Calculated properties

ordered Hf₁.₅Zr₁.₅TaO₃NS₄ in No. 1, phosphorus-for-sulfur substitution (P_S)
functional: the study of a defect (r2SCAN, along one configuration coordinate)
RT width of the acceptor PL band: 0.43 eV
defect electron-phonon coupling strength (Huang-Rhys S): 12.2

Ba3 Cu2 Ge2 Li2 Mg1 S12 Si1 in No. 1, phosphorus-for-sulfur substitution (P_S)
functional: r2SCAN
RT width of the acceptor PL band: 0.33 eV